Simulation summary

P4/nmm LaOCl(001) on Fm-3m VN(100) by r2SCAN+rVV10 (remark: this method missed its lab check) => optical dielectric constant of the film along the surface normal 3.95
hexagonal cobalt(10-11) with a Si₂CN₄(100) overlayer, which rearranged by r2SCAN+rVV10 (remark: this method missed its lab check) => optical dielectric constant of the film along the surface normal 2.89
gold(110) with a lanthanum yttrium oxide (100) overlayer by r2SCAN+rVV10 (remark: this method missed its lab check) => optical dielectric constant of the film along the surface normal 4.32
single-layer gallium selenide with a hexagonal silicon nitride (0001) overlayer by r2SCAN+rVV10 (remark: this method missed its lab check) => optical dielectric constant of the film along the surface normal 4.10